Calculated properties

r2SCAN predicts that Rb3Sc8S12 (P-3m1, trigonal) has a total magnetic moment per atom of 0.00 μB/atom. CAM-B3LYP gives Cd2Mn2SSe3 (P1) (+1.2% uniaxial strain along [001]) a total magnetic moment per atom of 0.00 μB/atom. HSE06 gives U2NiZnSn2 (P-6m2, hexagonal) a total magnetic moment per atom of 1.07 μB/atom. AM05 gives manganese(II) nitride (Mn3N2) (R-3c, rhombohedral) a total magnetic moment per atom of 1.13 μB/atom. r2SCAN predicts that ScTaC2 (I41/amd, tetragonal) has a total magnetic moment per atom of 0.00 μB/atom. LDA gives TiAl3-type TaGa3 a total magnetic moment per atom of 0.00 μB/atom. r²SCAN+rVV10 predicts that AlZr2Se6 (P3m1, trigonal) has a total magnetic moment per atom of 0.00 μB/atom. r²SCAN+rVV10 gives ZnIn4P4S (R3m, rhombohedral) a total magnetic moment per atom of 0.00 μB/atom. r2SCAN predicts that BaTeS3 (Pnma, orthorhombic) has a total magnetic moment per atom of 0.00 μB/atom. PBEsol predicts that Ti4MoAl (P3m1, trigonal) has a total magnetic moment per atom of 0.00 μB/atom. r2SCAN predicts that TlNiAlBr6 (P-1, triclinic) (remark: the magnetic order is undecided) has a total magnetic moment per atom of 0.22 μB/atom. r2SCAN gives Ba4SrNb3O12 (Im-3m, cubic) a total magnetic moment per atom of 0.05 μB/atom. AM05 predicts that PuPt3 (Pm-3m) (remark: doubtful) has a total magnetic moment per atom of 1.09 μB/atom. r2SCAN gives Ho2ScNi2 (R-3, rhombohedral) (remark: 4f moments left out) a total magnetic moment per atom of 0.00 μB/atom. r2SCAN gives SZO (SrZrO3) (Pnma, orthorhombic) a total magnetic moment per atom of 0.00 μB/atom. r2SCAN gives Cu3GeO4 (Pmn21) a total magnetic moment per atom of 0.12 μB/atom.